Q: What does r2SCAN+U give for Na4ZnFeO6 (C2)?
A: The me* along b is 11 m₀ and the electron effective mass along an axis tilted 13 degrees from [101] is 22 m₀.

Task: estimate the r2SCAN result for rhombohedral Li6Pt2Cu (R-3m).
Answer: C_abs/V of a small sphere in water (400–700 nm) 18 μm²/μm³ and C_abs/V of a small sphere in water (700–1350 nm) 8.8 μm²/μm³

Q: What does r2SCAN give for orthorhombic KMnO4 (210) (Pnma) (terminated by O over O and KMnO2)?
A: The energy of occupied surface states above the valence band maximum is 0.27 eV and the average surface stress (fxx + fyy)/2 (positive in tension) is 0.4 N/m.

Q: What does r2SCAN give for the 119Sn nuclear gamma resonance (NGR) spectrum of hexagonal HfTi5Sn3 (P63/mcm)?
A: The Sn isomer shift δ (vs. CaSnO3 or SnO2) is 1.58 mm/s.

Q: What does r2SCAN+U give for cubic LaMn3Rh4O12 (Im-3)?
A: The electric field gradient (EFG) Vzz at lanthanum nuclei is 0.00 ×10²¹ V/m², the electric field gradient (EFG) Vzz at manganese nuclei is 11.5 ×10²¹ V/m², the EFG asymmetry parameter η at the Mn site is 0.25, the magnitude of CQ(Mn) is 91.4 MHz, the highest-frequency Mn NQR line is 27.1 MHz and the electric field gradient (EFG) Vzz at rhodium nuclei is -4.10 ×10²¹ V/m².

Task: estimate the r2SCAN result for Ti4Si2CN (P-3m1).
Answer: compression modulus 182 GPa

Task: estimate the HSE06+D3 result for tetragonal Cu2GaAlTe4 (I-4).
Answer: mean atomic volume 26 A^3/atom

Task: estimate the r2SCAN+rVV10 result for La2YCBi (P4/mmm).
Answer: electric field gradient (EFG) Vzz at carbon nuclei 0.26 ×10²¹ V/m², EFG asymmetry parameter η at the C site 0.00, electric field gradient (EFG) Vzz at bismuth nuclei -23.5 ×10²¹ V/m², EFG asymmetry parameter η at the Bi site 0.00, magnitude of CQ(Bi) 240 MHz and highest-frequency Bi NQR line 40.0 MHz